{"compound": "Rh₂CaSrN₂", "space_group": "P4̄m2", "method": "r2SCAN meta-GGA", "E_above_hull [meV per atom]": 0.0, "crystal binding energy relative to isolated atoms [eV atom⁻¹]": 4.75, "D(E_F) [per eV per atom]": 0.39, "unrenormalized Sommerfeld coefficient γ_0 [mJ/(mol K²)]": 5.46, "calculated density [g/cc]": 5.80}
{"compound": "RbCaFe4As4", "space_group": "P4/mmm", "method": "r2SCAN meta-GGA", "E_above_hull [meV per atom]": 25, "crystal binding energy relative to isolated atoms [eV atom⁻¹]": 3.76, "D(E_F) [per eV per atom]": 0.56, "unrenormalized Sommerfeld coefficient γ_0 [mJ/(mol K²)]": 13.2, "calculated density [g/cc]": 5.23}
{"compound": "AlInCu₂Rh₂Zr₂", "space_group": "P4̄m2", "method": "r2SCAN meta-GGA", "E_above_hull [meV per atom]": 72, "crystal binding energy relative to isolated atoms [eV atom⁻¹]": 5.10, "D(E_F) [per eV per atom]": 0.64, "unrenormalized Sommerfeld coefficient γ_0 [mJ/(mol K²)]": 12.16, "calculated density [g/cc]": 8.47}
{"compound": "Ga₄ZnRh₃Ca₂", "space_group": "P4̄m2", "method": "r2SCAN meta-GGA", "E_above_hull [meV per atom]": 57, "crystal binding energy relative to isolated atoms [eV atom⁻¹]": 3.97, "D(E_F) [per eV per atom]": 0.49, "unrenormalized Sommerfeld coefficient γ_0 [mJ/(mol K²)]": 11.5, "calculated density [g/cc]": 6.73}
{"compound": "PdAs4", "space_group": "P21/c", "method": "r2SCAN meta-GGA", "E_above_hull [meV per atom]": 43, "crystal binding energy relative to isolated atoms [eV atom⁻¹]": 3.28, "D(E_F) [per eV per atom]": 0.35, "unrenormalized Sommerfeld coefficient γ_0 [mJ/(mol K²)]": 4.15, "calculated density [g/cc]": 6.63}
{"compound": "Pd₄HfSc", "space_group": "C2/m", "method": "r2SCAN meta-GGA", "E_above_hull [meV per atom]": 86, "crystal binding energy relative to isolated atoms [eV atom⁻¹]": 5.27, "D(E_F) [per eV per atom]": 0.58, "unrenormalized Sommerfeld coefficient γ_0 [mJ/(mol K²)]": 8.16, "calculated density [g/cc]": 10.69, "formation energy with SOC [eV atom⁻¹]": -0.802}
{"compound": "YScPt4Si2", "space_group": "Amm2", "method": "r2SCAN meta-GGA", "E_above_hull [meV per atom]": 26, "crystal binding energy relative to isolated atoms [eV atom⁻¹]": 6.23, "D(E_F) [per eV per atom]": 0.26, "unrenormalized Sommerfeld coefficient γ_0 [mJ/(mol K²)]": 4.96, "calculated density [g/cc]": 12.13, "formation energy with SOC [eV atom⁻¹]": -1.183}
{"compound": "SnLa₄Te₂S", "space_group": "Imma", "method": "r2SCAN+rVV10", "E_above_hull [meV per atom]": 49, "crystal binding energy relative to isolated atoms [eV atom⁻¹]": 5.33, "D(E_F) [per eV per atom]": 0.45, "unrenormalized Sommerfeld coefficient γ_0 [mJ/(mol K²)]": 8.48, "calculated density [g/cc]": 6.21, "formation energy with SOC [eV atom⁻¹]": -1.770}
{"compound": "InTi₂Sc", "space_group": "Ama2", "method": "r2SCAN meta-GGA", "E_above_hull [meV per atom]": 33, "crystal binding energy relative to isolated atoms [eV atom⁻¹]": 4.19, "D(E_F) [per eV per atom]": 0.44, "unrenormalized Sommerfeld coefficient γ_0 [mJ/(mol K²)]": 4.12, "calculated density [g/cc]": 5.27}
{"compound": "RuNbSrAs₂", "space_group": "I4̄m2", "method": "r2SCAN meta-GGA", "E_above_hull [meV per atom]": 108, "crystal binding energy relative to isolated atoms [eV atom⁻¹]": 4.82, "D(E_F) [per eV per atom]": 0.45, "unrenormalized Sommerfeld coefficient γ_0 [mJ/(mol K²)]": 5.25, "calculated density [g/cc]": 6.75}
{"compound": "Mn2Te2Se", "space_group": "R-3m", "method": "r2SCAN+rVV10", "E_above_hull [meV per atom]": 63, "crystal binding energy relative to isolated atoms [eV atom⁻¹]": 3.48, "D(E_F) [per eV per atom]": 0.28, "unrenormalized Sommerfeld coefficient γ_0 [mJ/(mol K²)]": 3.30, "calculated density [g/cc]": 6.08, "formation energy with SOC [eV atom⁻¹]": -0.554}
{"compound": "Rh₃RuLa₂", "space_group": "P6₃/mmc", "method": "r2SCAN meta-GGA", "E_above_hull [meV per atom]": 86, "crystal binding energy relative to isolated atoms [eV atom⁻¹]": 5.63, "D(E_F) [per eV per atom]": 0.48, "unrenormalized Sommerfeld coefficient γ_0 [mJ/(mol K²)]": 6.78, "calculated density [g/cc]": 10.16}
{"compound": "IrRhFe₃", "space_group": "Cmcm", "method": "r2SCAN meta-GGA", "E_above_hull [meV per atom]": 19, "crystal binding energy relative to isolated atoms [eV atom⁻¹]": 5.49, "D(E_F) [per eV per atom]": 0.70, "unrenormalized Sommerfeld coefficient γ_0 [mJ/(mol K²)]": 8.30, "calculated density [g/cc]": 11.66, "formation energy with SOC [eV atom⁻¹]": -0.178}
{"compound": "InPdRuSc", "space_group": "F4̄3m", "method": "r2SCAN meta-GGA", "E_above_hull [meV per atom]": 0.0, "crystal binding energy relative to isolated atoms [eV atom⁻¹]": 4.85, "D(E_F) [per eV per atom]": 0.28, "unrenormalized Sommerfeld coefficient γ_0 [mJ/(mol K²)]": 2.64, "calculated density [g/cc]": 9.12}
{"compound": "MnGd₃B₇", "space_group": "Cmcm", "method": "r2SCAN meta-GGA", "E_above_hull [meV per atom]": 13, "crystal binding energy relative to isolated atoms [eV atom⁻¹]": 5.89, "D(E_F) [per eV per atom]": 0.26, "unrenormalized Sommerfeld coefficient γ_0 [mJ/(mol K²)]": 6.7, "calculated density [g/cc]": 7.74}
{"compound": "Ni₂Sc₂Y", "space_group": "P4/mbm", "method": "r2SCAN meta-GGA", "E_above_hull [meV per atom]": 109, "crystal binding energy relative to isolated atoms [eV atom⁻¹]": 4.56, "D(E_F) [per eV per atom]": 0.92, "unrenormalized Sommerfeld coefficient γ_0 [mJ/(mol K²)]": 10.85, "calculated density [g/cc]": 5.14}
{"compound": "Th₂YK₃S₆", "space_group": "C2/m", "method": "r2SCAN+rVV10", "E_above_hull [meV per atom]": 61, "crystal binding energy relative to isolated atoms [eV atom⁻¹]": 5.20, "D(E_F) [per eV per atom]": 0.55, "unrenormalized Sommerfeld coefficient γ_0 [mJ/(mol K²)]": 15.6, "calculated density [g/cc]": 4.54, "formation energy with SOC [eV atom⁻¹]": -2.012}
{"compound": "cubic perovskite NbBaO₃", "method": "r2SCAN meta-GGA", "E_above_hull [meV per atom]": 0.0, "crystal binding energy relative to isolated atoms [eV atom⁻¹]": 6.51, "D(E_F) [per eV per atom]": 0.25, "unrenormalized Sommerfeld coefficient γ_0 [mJ/(mol K²)]": 2.95, "calculated density [g/cc]": 6.70}
{"compound": "NbTiCu₆Te₈", "space_group": "P4̄m2", "method": "r2SCAN+rVV10", "E_above_hull [meV per atom]": 8, "crystal binding energy relative to isolated atoms [eV atom⁻¹]": 3.88, "D(E_F) [per eV per atom]": 0.63, "unrenormalized Sommerfeld coefficient γ_0 [mJ/(mol K²)]": 23.8, "calculated density [g/cc]": 6.28, "formation energy with SOC [eV atom⁻¹]": -0.341}
{"compound": "Ir₃FeLa₂P₄", "space_group": "P4̄m2", "method": "r2SCAN meta-GGA", "E_above_hull [meV per atom]": 31, "crystal binding energy relative to isolated atoms [eV atom⁻¹]": 5.81, "D(E_F) [per eV per atom]": 0.47, "unrenormalized Sommerfeld coefficient γ_0 [mJ/(mol K²)]": 11.0, "calculated density [g/cc]": 10.08, "formation energy with SOC [eV atom⁻¹]": -1.059}
{"compound": "VCo₂Si", "space_group": "P4/mmm", "method": "r2SCAN meta-GGA", "E_above_hull [meV per atom]": 152, "crystal binding energy relative to isolated atoms [eV atom⁻¹]": 5.01, "D(E_F) [per eV per atom]": 0.45, "unrenormalized Sommerfeld coefficient γ_0 [mJ/(mol K²)]": 4.20, "calculated density [g/cc]": 7.55}
{"compound": "CoCr3(PO4)6", "space_group": "P1", "method": "r2SCAN+U", "E_above_hull [meV per atom]": 108, "D(E_F) [per eV per atom]": 0.24, "unrenormalized Sommerfeld coefficient γ_0 [mJ/(mol K²)]": 19.0, "calculated density [g/cc]": 3.12}
{"compound": "V3C2As", "space_group": "P63/mmc", "method": "r2SCAN meta-GGA", "E_above_hull [meV per atom]": 62, "crystal binding energy relative to isolated atoms [eV atom⁻¹]": 5.91, "D(E_F) [per eV per atom]": 0.65, "unrenormalized Sommerfeld coefficient γ_0 [mJ/(mol K²)]": 9.24, "calculated density [g/cc]": 6.44}
{"compound": "OsNiSr₂O₆", "space_group": "R3̄", "method": "r2SCAN+U", "E_above_hull [meV per atom]": 0.0, "D(E_F) [per eV per atom]": 0.44, "unrenormalized Sommerfeld coefficient γ_0 [mJ/(mol K²)]": 10.4, "calculated density [g/cc]": 7.10, "formation energy with SOC [eV atom⁻¹]": -2.168}